DFT results

In2SnGeBr6 (P4mm) was studied in r2SCAN+rVV10 shifted to the HSE06 gap, where its calculated excess of the optical onset over the energy gap equals 0.04 eV, its photon energy at which the direct absorption coefficient reaches 10 μm⁻¹ equals 2.04 eV, its absorption coefficient at 589 nm from direct transitions equals 11 per μm and its ideal solar cell efficiency for a 0.5 μm thick absorber with direct absorption only equals 29.6 %. LiPaBr5 (C2/c, #15) was studied in r2SCAN+rVV10, where its energy above the convex hull equals 70 meV atom⁻¹, its energy of cohesion equals 3.91 eV atom⁻¹, its theoretical density equals 4.35 g/cm3 and its ΔEf with SOC equals -1.633 eV atom⁻¹. Within r2SCAN+rVV10 with HSE06 band edges, a native S interstitial (S_i) in Ag3NbS4 (P-43m, #215) (in the growth that favours it most) (remark: further charges may be stable) is found to have a ΔHf (EF = E_VBM + Eg/2) of 1.29 eV. Na3BiCd2O6 (C2/m, #12) was studied in r2SCAN meta-GGA, where its hole eff. mass (b direction) equals 3.8 m0, its effective hole mass along a direction 2° from the a axis equals 5.2 m0 and its hole eff. mass (2° from ab-plane normal) equals 10 m0. Within r2SCAN+rVV10, CsC4O3SF9 (P21) is found to have an electron effective mass parallel to the layers of 2.9 m0, an electron effective mass for density of states calculations of 3.8 m0, an effective density of states in the conduction band at 300 K of 1.9e+20 cm⁻³, an E_CB2 − E_CB1 of 0.00 eV, a hole eff. mass of 7.9 m0 and an in-plane mh* of 5.3 m0. Y3Ni7Si2 (R-3m, #166) was studied in r2SCAN meta-GGA, where its L* (CIELAB colour) equals 79, its CIELAB a* equals 3, its CIELAB yellow-blue coordinate b* equals 9 and its chroma C* equals 10. Within DFT (PBEsol), Ba2CrSbO6 (Fm-3m, #225) is found to have a highest spin moment of any atom of 2.484 μB. Within optB88-vdW, scheelite LiGdF4 is found to have a ΔHf of -3.94 eV atom⁻¹. LaNiZn2Ga (Imm2, #44) was studied in r2SCAN meta-GGA, where its bulk elastic modulus equals 86 GPa. LiIn5S4Se4 (P-42m, #111) was studied in r2SCAN meta-GGA, where its unit-cell edge length a equals 5.698 Å, its c-axis lattice parameter equals 11.60 Å, its theoretical density equals 4.519 g/cm3, its nearest-neighbor distance averaged over all atoms equals 2.501 Å, its shortest Li–X distance (X in the first shell) equals 2.443 Å and its distance from lithium to the furthest atom in its first coordination sphere equals 2.443 Å. Within r2SCAN+rVV10, Sb2TeCl (R-3m, #166) is found to have a Vzz at the Te nucleus of -5.27 ×10²¹ V/m², a Te-site field-gradient asymmetry parameter of 0.00, a Vzz at the Cl nucleus of 0.41 ×10²¹ V/m², a Cl-site field-gradient asymmetry parameter of 0.00, an absolute value of the nuclear quadrupole coupling constant of chlorine of 0.819 MHz and a highest-frequency Cl NQR line of 0.410 MHz. Within r2SCAN meta-GGA, PrSbO4 (P21/c) is found to have a Sb–O nearest-neighbor distance of 1.92 Å and a Pr–O nearest-neighbor distance of 2.37 Å. Within r2SCAN+rVV10, Na2CeHfTe4 (P2/m, #10) is found to have a Hf–Te nearest-neighbor distance of 2.95 Å, a Na–Te nearest-neighbor distance of 3.10 Å and a Ce–Te nearest-neighbor distance of 3.15 Å. Rb2Cu3CoF12 (P-1, #2) was studied in r2SCAN+U, where its Co–F nearest-neighbor distance equals 1.82 Å, its Cu–F nearest-neighbor distance equals 1.86 Å and its Rb–F nearest-neighbor distance equals 2.87 Å. Mn3Co (I4/mmm, #139) was studied in r2SCAN meta-GGA, where its avg. Bader vol. (Mn) equals 12.6 Å^3 and its avg. Bader vol. (Co) equals 14.0 Å^3. Within DFT (PBEsol), Ir2ZnAl (P4/mmm) is found to have a frequency of the lowest Γ-point optical mode (negative values denote imaginary frequencies) of 111.2 cm^-1, an ab-plane electron-phonon resistivity at 300 K of 2.825 μΩ-cm, a phonon-induced electrical resistivity in the c direction at 300 K of 3.296 μΩ-cm, an electron-phonon coupling strength λ of 0.121 and an electron MFP at 300 K of 38.35 nm. Within r2SCAN+U, SrFe2(PO4)2·2H2O (C2/m, #12) is found to have a Vzz at the Sr nucleus of -4.40 ×10²¹ V/m², a Sr-site field-gradient asymmetry parameter of 0.56, an absolute value of the nuclear quadrupole coupling constant of strontium of 32.5 MHz, a highest-frequency Sr NQR line of 5.28 MHz, a Vzz at the Fe nucleus of 16.3 ×10²¹ V/m² and a Fe-site field-gradient asymmetry parameter of 0.31. Within r2SCAN+U, BaSr2Cu3O6 (P4/mmm) is found to have a volume per atom of 15.0 Å3/atom. Mg4Cu2Ga3 (C2/m, #12) was studied in r2SCAN meta-GGA, where its shear elastic modulus equals 29.8 GPa, its Young modulus equals 77.4 GPa, its lateral contraction ratio ν equals 0.30, its theoretical density equals 4.60 g/cm3, its hydrostatic bulk modulus equals 61.3 GPa and its elastic anisotropy index Aᵁ equals 1.4. SrMgZnIn2 (I4mm, #107) was studied in r2SCAN meta-GGA, where its imaginary part of the interband dielectric function at 0.5 eV equals 37, its imaginary part of the interband dielectric function at 0.75 eV equals 25, its imaginary part of the interband dielectric function at 1 eV equals 22, its imaginary part of the interband dielectric function at 1.25 eV equals 22, its imaginary part of the interband dielectric function at 1.5 eV equals 24 and its imaginary part of the interband dielectric function at 2 eV equals 16. CsLaIn2Cl6 (R3, #146) was studied in r2SCAN+rVV10, where its normalized first moment of the occupied In 5s projected density of states about the VBM equals -1.87 eV, its In 5p orbital occupancy per atom equals 0.8, its Cl 3p orbital occupancy per atom equals 5.5 and its normalized first moment of the occupied Cl 3p projected density of states about the VBM equals -2.45 eV. Within revTPSS, ilmenite FeTiO3 (R-3, #148) is found to have a unit-cell edge length a of 5.080 Å and a c-axis lattice parameter of 13.830 Å. As measured, it has a = 5.093, c = 14.055 Å (ilmenite, 298 K, X-ray diffraction). Within r2SCAN meta-GGA, Hf4CN3 (Pm-3m, #221) is found to have an electronic DOS at the Fermi energy of 0.26 per eV per atom. Within r2SCAN+U, In3CrF6 (R-3, #148) is found to have a spin splitting between the valence band edges of 0.01 eV and an energy separation between the spin-up and spin-down conduction band minima of 0.49 eV.